Computed values

1. ordered Ga0.75Al0.25P0.5As0.5 [P3m1, No. 156], uniaxial [1-100] strain of +0.8%: r2SCAN static k value 11.5
2. ScTiAg [Cmcm, No. 63]: r2SCAN reflectivity (450 nm) 55 %, reflectivity (550 nm) 55 %, reflectivity (633 nm) 55 %, reflectivity (650 nm) 56 %
3. Mg (0001)/monolayer WSe2 junction: r2SCAN+rVV10 with HSE06 band edges (remark: this method failed a lab check: a barrier's change between two contacts, against spectra) n-SBH 0.635 eV, p-SBH 1.114 eV
4. SrCa2SiO [P4/mmm, No. 123]: HSE06 theoretical energy gap 0.15 eV